Computed values

C$_{27}$CoHf$_{20}$Zr$_{6}$ (Fm$\bar{3}$m, cubic) | DFT-r2SCAN | magnetic moment per formula unit: 0.00 μB
InSbSe$_{3}$ (Pnma, orthorhombic) | r2SCAN+rVV10 | total spin moment per formula unit: 0.00 μB
Sr$_{2}$FeNbO$_{6}$ (strontium iron niobate) (Fm$\bar{3}$m, cubic) | DFT-r2SCAN | total magnetic moment per formula unit: 0.00 μB
FeMg$_{7}$O$_{14}$V$_{6}$ (P$\bar{1}$, triclinic) | r2SCAN+U | magnetic moment: 0.00 μB/formula unit
Co$_{2}$GaO$_{4}$ (I4$_{1}$/amd, tetragonal) | DFT-r2SCAN | total magnetic moment per formula unit: 0.00 μB
Co$_{3}$HfZn$_{2}$ (P4/mmm, tetragonal) | optB88-vdW | total spin moment: 0.00 μB per formula unit
AlO$_{4}$RbTi (Pna2$_{1}$, orthorhombic) | DFT-r2SCAN | total spin moment: 0.00 μB/formula unit
Ge3AsTe6 (P21/m) | r2SCAN+rVV10 | net magnetic moment: 0.00 μB per formula unit